{"formula": "B13C2Li", "sg": "No. 74", "xc": "r²SCAN", "remark": "without LO-TO splitting", "highest optical phonon frequency at Γ [cm⁻¹]": 1675}
{"formula": "SrCu2Si", "sg": "R-3m", "xc": "r²SCAN", "E_form [eV per atom]": -0.32}
{"formula": "Ba2Zn3Ga5", "sg": "P-4m2", "xc": "r2SCAN+rVV10", "elongation of the equilibrium morphology": 1.04, "Wulff shape flatness": 1, "weighted surface energy of the Wulff shape [J/m^2]": 0.90, "E_form (5 nm NP) [eV per atom]": -0.257, "Wulff shape sphericity Ψ": 0.95}
{"formula": "SrEu(OH)2I2", "sg": "Cm", "xc": "HSE", "computed VBM–CBM gap [eV]": 2.68}
{"formula": "Fe8RhS8", "sg": "No. 69", "xc": "r²SCAN", "shear modulus G [GPa]": 36.1, "Young's modulus [GPa]": 94.1, "Poisson's ratio": 0.30, "density [g/cm³]": 4.77, "bulk modulus −V(∂P/∂V) [GPa]": 79.6, "Ranganathan–Ostoja-Starzewski anisotropy index": 0.33}
{"formula": "Cl3F4Pb", "sg": "No. 2", "xc": "r2SCAN+rVV10", "D(EF) [per eV per atom]": 0.19}
{"formula": "RbEu(SO4)2", "sg": "C2/c", "case": "at 300 K", "xc": "r²SCAN", "median phonon group velocity (heat-carrying modes, minimum-κ direction) [km s⁻¹]": 1.2, "τ_median of heat carriers along the axis of smallest κ [ps]": 7.4}
{"formula": "Bi2O9Ti3", "sg": "No. 15", "xc": "r2SCANh", "computed min. direct gap [eV]": 3.41, "computed band gap including spin-orbit coupling [eV]": 3.22, "density [g/cm³]": 6.74}
{"formula": "InAl3As4", "sg": "P-43m", "xc": "a photovoltaic cell's simulation (drift-diffusion, with HSE06's gap and AMSET on r2SCAN's bands)", "power conversion efficiency under lamp illumination [%]": 15.4, "fill factor under lamp illumination [%]": 81, "short-circuit current per unit incident power under lamp illumination [mA/W]": 179, "Voc (lamp illumination) [V]": 1.05}
{"formula": "SrSn4(PO4)6", "sg": "R-3", "xc": "r²SCAN", "valence-band hole effective mass within the ab plane [m_0]": 21}
{"formula": "orthorhombic AlTaO4 (010)/rhombohedral Ga2O3 (0001) interface", "xc": "r2SCAN+rVV10", "work of separation W_sep [J/m^2]": 1.77, "shortest distance across the interface [Å]": 1.88, "interfacial dipole energy [eV]": 0.0804}
{"formula": "Al3CaFe2", "sg": "No. 123", "xc": "GGA-PBEsol", "remark": "doubtful: it relaxed to a cell whose proportions differ from the given one's by over 8%", "magnetization M [μB per atom]": 0.18}
{"formula": "Ir2MgSn2 (11-20)", "sg": "No. 164", "case": "slab thickness = 8.9 Å", "xc": "r2SCAN+SOC", "density of states within about 0.2 eV of the Fermi energy [states/eV per atom]": 0.511}
{"formula": "Ba2FO3Y", "sg": "No. 129", "case": "holes", "xc": "r2SCAN + SOC", "thermoelectric power at 600 K and a carrier density of 1e+18 cm⁻³ [μV/K]": 726, "thermoelectric power at 600 K and a carrier density of 1e+19 cm⁻³ [μV/K]": 528, "thermoelectric power at 600 K and a carrier density of 1e+20 cm⁻³ [μV/K]": 334, "thermoelectric power at 600 K and a carrier density of 1e+21 cm⁻³ [μV/K]": 164}
{"formula": "ClDyO3Se", "sg": "No. 62", "xc": "r²SCAN", "Dy a-axis RMS displacement at 298 K [Å]": 0.102, "rms displacement of Dy along the b axis at 298 K [Å]": 0.079, "root-mean-square displacement of dysprosium along the c axis at 298 K [Å]": 0.083, "Se a-axis RMS displacement at 298 K [Å]": 0.098, "rms displacement of Se along the b axis at 298 K [Å]": 0.097, "root-mean-square displacement of selenium along the c axis at 298 K [Å]": 0.099}
{"formula": "O5Pt2W", "sg": "No. 88", "xc": "r²SCAN", "E_form [eV per atom]": -1.14}